[r2SCAN+U] Nd2CoMnO6 (C2/c): conventional cell volume (80 atoms) = 917.6 Å³
[MACE-MPA-0 (machine-learned potential)] FeNiZn4Cd2 (P4/mmm): cell volume (8 atoms) = 120.5 Å³
[PET-OMat-S (machine-learned potential)] Al4P3As (Cm): unit-cell volume = 344.1 Å³, number of formula units Z = 2
[PET-OMat-S (machine-learned potential)] Pt2Ge (P6_3/mmc): cell volume = 96.05 Å³, number of atoms in the cell = 6, volume per atom = 16.01 Å³
[DFT-PBEsol] orthorhombic caesium dihydrogen arsenate: unit-cell volume (Z = 8) = 1000 Å³
[SCAN] ZrNH (F-43m): conventional cell volume = 124.3 Å³, number of formula units Z = 4
[DFT-PBE] SnSiGe2 (P3m1): volume of the conventional unit cell = 103.3 Å³, number of formula units Z = 1
[DFT-r2SCAN] CsIr2As2 (I4/mmm): unit cell volume (Z = 2) = 241.0 Å³
[PET-MAD-S 1.6 (machine-learned potential)] GeSi5N8 (Pm): volume of the conventional unit cell (14 atoms) = 149.7 Å³, volume per atom = 10.70 Å³
[rVV10] YAt3 (Cmcm): unit cell volume = 641.7 Å³, number of formula units Z = 4
[PET-OMat-S+D3(BJ) (machine-learned potential)] CdI2-type silicon(IV) sulfide: unit cell volume (Z = 1) = 53.86 Å³
[LAK] Cr6HgGe (Pm-3): unit cell volume = 105.4 Å³, number of formula units Z = 1
[Tersoff (force field)] Ge5Si3 (P3m1): cell volume V = 172.8 Å³, number of formula units Z = 1
[DFT-PBEsol] InSnSb (F-43m): unit-cell volume = 360.8 Å³, number of formula units Z = 4
[DFT-r2SCAN] RaAl4S7 (Pmn2_1): unit cell volume = 561.4 Å³, number of atoms in the cell = 24
[DFT-HSE06] Ti3TaC3 (Cmcm): unit cell volume (28 atoms) = 320.9 Å³
[DFT-r2SCAN] NaBr2 (C2/m): conventional cell volume (12 atoms) = 367.3 Å³
[CHGNet 0.3.0 (machine-learned potential)] K2Se3 (dipotassium triselenide) (Cmc2_1) (remark: doubtful: it relaxed to a cell whose proportions differ from the given one's by over 8%): volume of the conventional unit cell (Z = 4) = 673.2 Å³
[r2SCAN+rVV10] GePBr (P3m1): volume of the conventional unit cell (Z = 1) = 75.81 Å³
[DFT-PBE] Cr4PdC2P (I4/mcm): unit cell volume = 331.2 Å³, number of formula units Z = 4, volume per atom = 10.35 Å³
[PET-MAD-S 1.6 (machine-learned potential)] Cu3AgIn3Sn (Pmm2): unit cell volume (8 atoms) = 147.7 Å³
[DFT (LDA)] Sn7S5SeTe (R3m): unit cell volume (hexagonal axes) = 1027 Å³, number of formula units Z = 3
[DFT-PBE] GaAlAsSb (R3m): volume of the unit cell (hexagonal axes, 12 atoms) = 320.7 Å³
[DFT-r2SCAN] ErMoB4 (Pbam): cell volume V (Z = 4) = 249.8 Å³, volume per atom = 10.41 Å³